{"compound": "Po3P2", "space_group": "R-3m", "method": "r2SCAN+D3(BJ)", "volume of the conventional unit cell (hexagonal axes) [Å³]": 411.1, "number of formula units Z": 3, "volume per atom [Å³]": 27.41}
{"compound": "In2PAs", "space_group": "P-4m2", "method": "r2SCAN", "volume of the conventional unit cell [Å³]": 108.3, "number of formula units Z": 1}
{"compound": "Pb2SnZrO6", "space_group": "P4/mmm", "method": "SevenNet-0 (machine-learned potential)", "volume of the conventional unit cell (10 atoms) [Å³]": 144.8, "volume per atom [Å³]": 14.48}
{"compound": "HfMoS4", "space_group": "P-6m2", "method": "PBE+D3(BJ)", "volume of the conventional unit cell (Z = 1) [Å³]": 115.1}
{"compound": "TaTi3CN3", "space_group": "P-6m2", "method": "HSE06", "volume of the conventional unit cell (Z = 1) [Å³]": 92.07, "volume per atom [Å³]": 11.51}
{"compound": "zincblende Sn0.5Ge0.5", "method": "GFN1-xTB (tight binding)", "volume of the conventional unit cell (8 atoms) [Å³]": 226.2}
{"compound": "TlHCO2", "space_group": "Pnna", "method": "r2SCAN", "volume of the conventional unit cell [Å³]": 311.4, "number of atoms in the cell": 20}
{"compound": "Ba2SnPbO6", "space_group": "R3", "method": "MACE-MPA-0 (machine-learned potential)", "volume of the conventional unit cell (hexagonal axes) [Å³]": 527.3, "number of formula units Z": 3, "volume per atom [Å³]": 17.58}